Simulation summary

Within HSE06+SOC, electrons in ZnIn2SnSb4 (I-42m) is found to have a peak thermoelectric power factor per relaxation time at room temperature of 4.2 ×10¹⁰ W/(m K² s), a peak thermoelectric power factor per relaxation time at 600 K of 17 ×10¹⁰ W/(m K² s) and a peak thermoelectric power factor per relaxation time at 900 K of 35 ×10¹⁰ W/(m K² s).

Within r2SCAN+SOC, holes in La3TiP5 (P63/mcm) (remark: The undoped crystal's own electrons and holes change the coefficient by 10 μV/K or more up to 10²¹ per cm³ at 300 K, up to 10²¹ at 600 K and up to 10²¹ at 900 K, and the second set's often at heavier doping and lower temperature too. Those values hang on the overlap, and on giving electrons and holes the same relaxation time. r2SCAN can close a real gap. HSE06 gives these bands no gap) is found to have a peak thermoelectric power factor per relaxation time at room temperature of 3.3 ×10¹⁰ W/(m K² s), a peak thermoelectric power factor per relaxation time at 600 K of 8.4 ×10¹⁰ W/(m K² s) and a peak thermoelectric power factor per relaxation time at 900 K of 14 ×10¹⁰ W/(m K² s).

Electrons in Sb2TeS2 (R-3m) was studied in HSE06+SOC, where its peak relaxation-time-normalized power factor at 600 K with S at least 100 μV K⁻¹ in absolute value equals 33 ×10¹⁰ W/(m K² s).

Within HSE06+SOC, holes in La2Bi4O9 (C2) is found to have a peak thermoelectric power factor per relaxation time at room temperature of 8.7 ×10¹⁰ W/(m K² s), a peak thermoelectric power factor per relaxation time at 600 K of 14 ×10¹⁰ W/(m K² s) and a peak thermoelectric power factor per relaxation time at 900 K of 16 ×10¹⁰ W/(m K² s).

Electrons in stillwellite-type BaBAsO5 was studied in r2SCAN+SOC, where its peak thermoelectric power factor per relaxation time at room temperature equals 3.0 ×10¹⁰ W/(m K² s), its peak thermoelectric power factor per relaxation time at 600 K equals 8.1 ×10¹⁰ W/(m K² s) and its peak thermoelectric power factor per relaxation time at 900 K equals 14 ×10¹⁰ W/(m K² s).

Within HSE06+SOC, holes in omeiite (OsAs2) (Pnnm) is found to have a peak thermoelectric power factor per relaxation time at room temperature of 16 ×10¹⁰ W/(m K² s), a peak thermoelectric power factor per relaxation time at 600 K of 41 ×10¹⁰ W/(m K² s) and a peak thermoelectric power factor per relaxation time at 900 K of 66 ×10¹⁰ W/(m K² s).

Within HSE06+SOC, holes in Ba3PdAl10O20 (C2/m) is found to have a peak thermoelectric power factor per relaxation time at room temperature of 6.6 ×10¹⁰ W/(m K² s), a peak thermoelectric power factor per relaxation time at 600 K of 9.3 ×10¹⁰ W/(m K² s) and a peak thermoelectric power factor per relaxation time at 900 K of 11 ×10¹⁰ W/(m K² s).

Holes in ilmenite-type LN (R-3) was studied in r2SCAN+SOC, where its peak thermoelectric power factor per relaxation time at room temperature equals 32 ×10¹⁰ W/(m K² s), its peak thermoelectric power factor per relaxation time at 600 K equals 41 ×10¹⁰ W/(m K² s) and its peak thermoelectric power factor per relaxation time at 900 K equals 39 ×10¹⁰ W/(m K² s).

Electrons in Cs2SnSe3 (C2/m) was studied in r2SCAN+SOC, where its peak thermoelectric power factor per relaxation time at room temperature equals 7.4 ×10¹⁰ W/(m K² s), its peak thermoelectric power factor per relaxation time at 600 K equals 14 ×10¹⁰ W/(m K² s) and its peak thermoelectric power factor per relaxation time at 900 K equals 17 ×10¹⁰ W/(m K² s).

Electrons in Li3VO4·6H2O (R3) was studied in HSE06+SOC (remark: The electrons are so heavy that they may hop rather than move in bands, which the calculation assumes), where its peak thermoelectric power factor per relaxation time at room temperature equals 6.4 ×10¹⁰ W/(m K² s), its peak thermoelectric power factor per relaxation time at 600 K equals 4.2 ×10¹⁰ W/(m K² s) and its peak thermoelectric power factor per relaxation time at 900 K equals 3.0 ×10¹⁰ W/(m K² s).

Electrons in cristobalite-like GeSe2 (I-42d) was studied in r2SCAN+SOC, where its peak relaxation-time-normalized power factor at 600 K with S at least 100 μV K⁻¹ in absolute value equals 19 ×10¹⁰ W/(m K² s).

Holes in LiCa4B3N6 (Im-3m) was studied in r2SCAN+SOC, where its peak thermoelectric power factor per relaxation time at room temperature equals 11 ×10¹⁰ W/(m K² s), its peak thermoelectric power factor per relaxation time at 600 K equals 30 ×10¹⁰ W/(m K² s) and its peak thermoelectric power factor per relaxation time at 900 K equals 50 ×10¹⁰ W/(m K² s).